Simulation summary

Y$_{8}$Ge$_{3}$Te$_{4}$Se (R$\bar{3}$m) by r²SCAN+rVV10 -> 4d-projected electron count per Y site in the occupied bands 2.0, mean energy of the filled yttrium 4d states measured from the Fermi level -3.10 eV, 4s-projected electron count per Ge site in the occupied bands 1.4, mean energy of the filled germanium 4s states measured from the Fermi level -8.40 eV, 4p-projected electron count per Ge site in the occupied bands 3.3, mean energy of the filled germanium 4p states measured from the Fermi level -1.95 eV